First-principles data

HSE06 + spin-orbit coupling run on CdS₀.₂₅Se₀.₅₆₂₅Te₀.₁₈₇₅/MgSeTe (Te fraction 0.125) heterojunction, strained to GaSb (001) finished: CBO (MgSe₀.₈₇₅Te₀.₁₂₅ − CdS₀.₂₅Se₀.₅₆₂₅Te₀.₁₈₇₅) = 1.140 eV, VBO (CdS₀.₂₅Se₀.₅₆₂₅Te₀.₁₈₇₅ − MgSe₀.₈₇₅Te₀.₁₂₅) = 0.585 eV, calculated energy gap of CdS₀.₂₅Se₀.₅₆₂₅Te₀.₁₈₇₅ = 1.278 eV, calculated energy gap of MgSe₀.₈₇₅Te₀.₁₂₅ = 3.004 eV
HSE06 + spin-orbit coupling run on Hg₀.₁₂₅Cd₀.₈₇₅S₀.₆₈₇₅Se₀.₂₅Te₀.₀₆₂₅/HgMgSe (Hg fraction 0.375) heterojunction, strained to InP (110) finished: CBO (Hg₀.₃₇₅Mg₀.₆₂₅Se − Hg₀.₁₂₅Cd₀.₈₇₅S₀.₆₈₇₅Se₀.₂₅Te₀.₀₆₂₅) = 0.246 eV, VBO (Hg₀.₁₂₅Cd₀.₈₇₅S₀.₆₈₇₅Se₀.₂₅Te₀.₀₆₂₅ − Hg₀.₃₇₅Mg₀.₆₂₅Se) = 0.011 eV, calculated energy gap of Hg₀.₁₂₅Cd₀.₈₇₅S₀.₆₈₇₅Se₀.₂₅Te₀.₀₆₂₅ = 1.427 eV, calculated energy gap of Hg₀.₃₇₅Mg₀.₆₂₅Se = 1.684 eV
HSE06 + spin-orbit coupling run on GaSb/InAlAs (In fraction 0.3125) heterojunction, strained to In₀.₆₂₅Al₀.₃₇₅As (001) finished: CBO (In₀.₃₁₂₅Al₀.₆₈₇₅As − GaSb) = -0.142 eV, VBO (GaSb − In₀.₃₁₂₅Al₀.₆₈₇₅As) = 1.07 eV, calculated energy gap of GaSb = 0.688 eV, calculated energy gap of In₀.₃₁₂₅Al₀.₆₈₇₅As = 1.62 eV
HSE06 + spin-orbit coupling run on ZnCdSe (Zn fraction 0.4375)/HgZnSe (Hg fraction 0.6875) heterojunction, strained to InP (001) finished: CBO (Hg₀.₆₈₇₅Zn₀.₃₁₂₅Se − Zn₀.₄₃₇₅Cd₀.₅₆₂₅Se) = -0.912 eV, VBO (Zn₀.₄₃₇₅Cd₀.₅₆₂₅Se − Hg₀.₆₈₇₅Zn₀.₃₁₂₅Se) = -0.420 eV, calculated energy gap of Zn₀.₄₃₇₅Cd₀.₅₆₂₅Se = 1.68 eV, calculated energy gap of Hg₀.₆₈₇₅Zn₀.₃₁₂₅Se = 0.352 eV
HSE06 + spin-orbit coupling run on AlPSb (Sb fraction 0.125)/MgSTe (Te fraction 0.125) heterojunction, strained to GaAs (110) (remark: this method failed a lab check: barrier for electrons) finished: CBO (MgS₀.₈₇₅Te₀.₁₂₅ − AlP₀.₈₇₅Sb₀.₁₂₅) = 0.411 eV
HSE06 + spin-orbit coupling run on InP/In0.75Al0.25As on InAs0.125P0.875(001) finished: CBO (In₀.₇₅Al₀.₂₅As − InP) = -0.125 eV, VBO (InP − In₀.₇₅Al₀.₂₅As) = -0.346 eV, calculated energy gap of InP = 1.343 eV, calculated energy gap of In₀.₇₅Al₀.₂₅As = 0.872 eV
a dielectric-dependent hybrid + spin-orbit coupling run on K0.5Ag0.5Ta0.5Nb0.5O3/LaGaO3 on K0.5Ag0.5Ta0.5Nb0.5O3(001) (remark: this method failed a lab check: barrier for electrons) finished: CBO (LaGaO₃ − K₀.₅Ag₀.₅Ta₀.₅Nb₀.₅O₃) = 2.112 eV
HSE06 + spin-orbit coupling run on Al₀.₇₅Ga₀.₂₅As₀.₅₆₂₅Sb₀.₄₃₇₅/InP heterojunction, strained to InP (001) finished: CBO (InP − Al₀.₇₅Ga₀.₂₅As₀.₅₆₂₅Sb₀.₄₃₇₅) = -0.647 eV, VBO (Al₀.₇₅Ga₀.₂₅As₀.₅₆₂₅Sb₀.₄₃₇₅ − InP) = 0.487 eV, calculated energy gap of Al₀.₇₅Ga₀.₂₅As₀.₅₆₂₅Sb₀.₄₃₇₅ = 1.544 eV, calculated energy gap of InP = 1.384 eV
HSE06 + spin-orbit coupling run on InGaAs (In fraction 0.6875)/AlAsSb (Sb fraction 0.75) heterojunction, strained to InAs (001) finished: CBO (AlAs₀.₂₅Sb₀.₇₅ − In₀.₆₈₇₅Ga₀.₃₁₂₅As) = 1.20 eV, VBO (In₀.₆₈₇₅Ga₀.₃₁₂₅As − AlAs₀.₂₅Sb₀.₇₅) = 0.00628 eV, calculated energy gap of In₀.₆₈₇₅Ga₀.₃₁₂₅As = 0.205 eV, calculated energy gap of AlAs₀.₂₅Sb₀.₇₅ = 1.41 eV
HSE06 + spin-orbit coupling run on InAlAs (In fraction 0.25)/InGaAs (In fraction 0.6875) heterojunction, strained to InP (001) finished: CBO (In₀.₆₈₇₅Ga₀.₃₁₂₅As − In₀.₂₅Al₀.₇₅As) = -0.915 eV, VBO (In₀.₂₅Al₀.₇₅As − In₀.₆₈₇₅Ga₀.₃₁₂₅As) = -0.360 eV, calculated energy gap of In₀.₂₅Al₀.₇₅As = 1.753 eV, calculated energy gap of In₀.₆₈₇₅Ga₀.₃₁₂₅As = 0.477 eV
HSE06 + spin-orbit coupling run on InAlP (In fraction 0.1875)/AlAsP (P fraction 0.5625) heterojunction, strained to GaP₀.₇₅Sb₀.₂₅ (110) finished: CBO (AlAs₀.₄₃₇₅P₀.₅₆₂₅ − In₀.₁₈₇₅Al₀.₈₁₂₅P) = -0.038 eV, VBO (In₀.₁₈₇₅Al₀.₈₁₂₅P − AlAs₀.₄₃₇₅P₀.₅₆₂₅) = -0.123 eV, calculated energy gap of In₀.₁₈₇₅Al₀.₈₁₂₅P = 2.197 eV, calculated energy gap of AlAs₀.₄₃₇₅P₀.₅₆₂₅ = 2.035 eV
HSE06 + spin-orbit coupling run on InAlP (In fraction 0.0625)/GaAsP (P fraction 0.125) heterojunction, strained to GaP (001) finished: CBO (GaAs₀.₈₇₅P₀.₁₂₅ − In₀.₀₆₂₅Al₀.₉₃₇₅P) = 0.574 eV, VBO (In₀.₀₆₂₅Al₀.₉₃₇₅P − GaAs₀.₈₇₅P₀.₁₂₅) = -1.161 eV, calculated energy gap of In₀.₀₆₂₅Al₀.₉₃₇₅P = 2.150 eV, calculated energy gap of GaAs₀.₈₇₅P₀.₁₂₅ = 1.563 eV
HSE06 + spin-orbit coupling run on Hg₀.₄₃₇₅Cd₀.₁₈₇₅Mg₀.₃₇₅Se₀.₉₃₇₅Te₀.₀₆₂₅/InGaSb (In fraction 0.125) heterojunction, strained to GaSb (110) (remark: this method failed a lab check: barrier for electrons) finished: CBO (In₀.₁₂₅Ga₀.₈₇₅Sb − Hg₀.₄₃₇₅Cd₀.₁₈₇₅Mg₀.₃₇₅Se₀.₉₃₇₅Te₀.₀₆₂₅) = 0.669 eV
HSE06 + spin-orbit coupling run on MgSe/InP heterojunction, strained to AlP₀.₅Sb₀.₅ (110) (remark: this method failed a lab check: barrier for electrons) finished: CBO (InP − MgSe) = -0.697 eV
a dielectric-dependent hybrid + spin-orbit coupling run on SrGeO₃/Sr₀.₅Pb₀.₅GeO₃ heterojunction, strained to Sr₀.₅Pb₀.₅GeO₃ (001) (remark: this method failed a lab check: barrier for electrons) finished: CBO (Sr₀.₅Pb₀.₅GeO₃ − SrGeO₃) = -0.340 eV
HSE06 + spin-orbit coupling run on GaP/In0.25Ga0.75P on GaP(001) finished: CBO (In₀.₂₅Ga₀.₇₅P − GaP) = -0.063 eV, VBO (GaP − In₀.₂₅Ga₀.₇₅P) = -0.133 eV, calculated energy gap of GaP = 2.218 eV, calculated energy gap of In₀.₂₅Ga₀.₇₅P = 2.022 eV